Computed values

formula; symmetry; functional; result; experiment
Fe₁₅Ir; Pm-3m, #221; PBEsol; "EPC constant λ for minority-spin electrons 0.25; λ_tr (minority spin) 0.27"; -
CaPt₃P; P4/nmm, #129; r²SCAN; "Eliashberg coupling constant λ 1.15; partial λ of the lowest three phonon branches relative to λ_tot 31 %; T_c 7.5 K; anisotropic T_c 8.2 K; superconducting transition temperature from the McMillan formula 7.5 K; Allen–Dynes T_c 8.1 K"; superconducting temperature 6.6 K (antiperovskite-based tetragonal)